Calculated properties

When CGaSc2V in P4/mmm is calculated with r2SCAN, the plasma frequency is 2.32 eV, the Fermi velocity v_F (rms) is 3.39 ×10⁵ m/s, the electrical resistivity times electron MFP is 32.7 ×10⁻¹⁶ Ω m², the minimum plasma frequency is 2.19 eV, the largest principal plasma frequency is 2.55 eV and the resistivity × MFP along the best axis is 27.5 ×10⁻¹⁶ Ω m². We ran r2SCAN on KLi6O6Rh in R-3m and found that its plasma frequency is 0.92 eV, its Fermi velocity v_F (rms) is 1.34 ×10⁵ m/s, its electrical resistivity times electron MFP is 78.6 ×10⁻¹⁶ Ω m², its minimum plasma frequency is 0.75 eV, its largest principal plasma frequency is 0.99 eV and its resistivity × MFP along the best axis is 67.8 ×10⁻¹⁶ Ω m². We ran r2SCAN on Sr4Au3Zn in Pmm2 and found that its plasma frequency is 3.70 eV, its Fermi velocity v_F (rms) is 5.37 ×10⁵ m/s, its electrical resistivity times electron MFP is 21.1 ×10⁻¹⁶ Ω m², its minimum plasma frequency is 2.97 eV, its largest principal plasma frequency is 4.50 eV and its resistivity × MFP along the best axis is 15.1 ×10⁻¹⁶ Ω m². When FeIrMn2P2 in Pmc21 is calculated with r2SCAN, the plasma frequency is 1.63 eV, the Fermi velocity v_F (rms) is 1.45 ×10⁵ m/s, the electrical resistivity times electron MFP is 31.4 ×10⁻¹⁶ Ω m², the minimum plasma frequency is 0.57 eV, the largest principal plasma frequency is 2.11 eV and the resistivity × MFP along the best axis is 20.1 ×10⁻¹⁶ Ω m². We ran r2SCAN on Pt2Zn2Zr in P21/m and found that its plasma frequency is 3.95 eV, its Fermi velocity v_F (rms) is 5.29 ×10⁵ m/s, its electrical resistivity times electron MFP is 18.0 ×10⁻¹⁶ Ω m², its minimum plasma frequency is 3.35 eV, its largest principal plasma frequency is 4.56 eV and its resistivity × MFP along the best axis is 13.6 ×10⁻¹⁶ Ω m². We ran r2SCAN on CaCoGe2 in Cmcm and found that its plasma frequency is 4.01 eV, its Fermi velocity v_F (rms) is 4.66 ×10⁵ m/s, its electrical resistivity times electron MFP is 15.2 ×10⁻¹⁶ Ω m², its minimum plasma frequency is 3.09 eV, its largest principal plasma frequency is 4.76 eV and its resistivity × MFP along the best axis is 11.6 ×10⁻¹⁶ Ω m². When Ga2Y3Zn3 in Cmcm is calculated with r2SCAN, the plasma frequency is 2.68 eV, the Fermi velocity v_F (rms) is 3.83 ×10⁵ m/s, the electrical resistivity times electron MFP is 28.3 ×10⁻¹⁶ Ω m², the minimum plasma frequency is 2.09 eV, the largest principal plasma frequency is 3.20 eV and the resistivity × MFP along the best axis is 20.0 ×10⁻¹⁶ Ω m². We ran r2SCAN on La4N5Sr in Immm and found that its plasma frequency is 1.63 eV, its Fermi velocity v_F (rms) is 1.69 ×10⁵ m/s, its electrical resistivity times electron MFP is 34.7 ×10⁻¹⁶ Ω m², its minimum plasma frequency is 1.14 eV, its largest principal plasma frequency is 2.29 eV and its resistivity × MFP along the best axis is 18.8 ×10⁻¹⁶ Ω m². We ran r2SCAN on NdAuGe in P63mc and found that its plasma frequency is 2.07 eV, its Fermi velocity v_F (rms) is 3.67 ×10⁵ m/s, its electrical resistivity times electron MFP is 54.5 ×10⁻¹⁶ Ω m², its minimum plasma frequency is 1.46 eV, its largest principal plasma frequency is 2.32 eV and its resistivity × MFP along the best axis is 45.0 ×10⁻¹⁶ Ω m². When Ca3Ga3Rh2 in Pnma is calculated with r2SCAN, the plasma frequency is 1.87 eV, the Fermi velocity v_F (rms) is 2.43 ×10⁵ m/s, the electrical resistivity times electron MFP is 36.8 ×10⁻¹⁶ Ω m², the minimum plasma frequency is 1.40 eV, the largest principal plasma frequency is 2.33 eV and the resistivity × MFP along the best axis is 24.7 ×10⁻¹⁶ Ω m². When La2Mg5Y in I4/mmm is calculated with r2SCAN, the plasma frequency is 2.92 eV, the Fermi velocity v_F (rms) is 3.26 ×10⁵ m/s, the electrical resistivity times electron MFP is 21.0 ×10⁻¹⁶ Ω m², the minimum plasma frequency is 2.36 eV, the largest principal plasma frequency is 3.16 eV and the resistivity × MFP along the best axis is 18.7 ×10⁻¹⁶ Ω m². When CoFe2Rh in P4/mmm is calculated with r2SCAN, the plasma frequency is 5.81 eV, the Fermi velocity v_F (rms) is 4.92 ×10⁵ m/s, the electrical resistivity times electron MFP is 9.83 ×10⁻¹⁶ Ω m², the minimum plasma frequency is 5.60 eV, the largest principal plasma frequency is 6.19 eV and the resistivity × MFP along the best axis is 9.82 ×10⁻¹⁶ Ω m².